Within DFT-r2SCAN, EuCu4Al8 [I4/mmm] is found to have an E_hull of 0.0 meV atom⁻¹, an energy of cohesion of 3.90 eV atom⁻¹, a DOS at the Fermi level of 0.22 per eV per atom, a bare linear specific-heat coefficient γb of 6.9 mJ/(mol K²) and a density of 5.23 g/cm3.

Within r2SCAN+rVV10, Sn6Sb2AsTe3 [C2/m] is found to have an E_hull of 38 meV atom⁻¹, an energy of cohesion of 3.20 eV atom⁻¹, a DOS at the Fermi level of 0.55 per eV per atom, a bare linear specific-heat coefficient γb of 15.5 mJ/(mol K²), a density of 6.78 g/cm3 and a SOC-corrected formation energy of -0.118 eV atom⁻¹.

CaIrBN [P4/nmm] was studied in DFT-r2SCAN, where its E_hull equals 74 meV atom⁻¹, its energy of cohesion equals 6.01 eV atom⁻¹, its DOS at the Fermi level equals 0.33 per eV per atom, its bare linear specific-heat coefficient γb equals 3.08 mJ/(mol K²), its density equals 8.10 g/cm3 and its SOC-corrected formation energy equals -0.962 eV atom⁻¹.

Within PBEsol+DMFT, AlCoNiAg [Pmmm] is found to have a Sommerfeld constant of 28.920 mJ/(mol K²).